NiPd<sub>3</sub>Cu<sub>2</sub>In<sub>2</sub> in C2/m, No. 12 | DFT (r2SCAN) | volume of the unit cell 235.7 Å³ | number of formula units Z 2
Sr2GaSbO6 in Fm-3m | DFT (LDA) | cell volume 472.4 Å³ | number of atoms in the cell 40
tin(II) oxide in P6<sub>3</sub>mc, No. 186 | DFT (LDA) | unit cell volume 141.8 Å³ | number of atoms in the cell 8 | volume per atom 17.73 Å³
PbNbSe<sub>2</sub> in P6<sub>3</sub>/mmc, No. 194 | r²SCAN+rVV10 | volume of the conventional unit cell (Z = 2) 194.1 Å³